First-principles data

Formula & Space group & Theory & Calculated band gap [eV] \\
\hline
AgBa4Pt & C2/m, no. 12 & PBEsol & 0.00 \\
TlInGa2I4 & P2/m & r2SCAN+rVV10 & 1.33 \\
Mg2MnN4Ta & P2/m, no. 10 & HSE06 & 0.00 \\
CaCl6Hg2 & P-1, no. 2 & HSE06 & 3.99 \\
NbO6Ti2 & P312, no. 149 & PBEsol+DMFT & 0.00 \\
SCl2 (sulfur dichloride) & P2_12_12_1, no. 19 & r2SCAN+rVV10 & 2.24 \\
NiSe2 (nickel diselenide) & Pnma, no. 62 & r2SCAN+rVV10 & 0.00 \\
CuIrO4 & Cmmm, no. 65 & HSE06 & 0.00 \\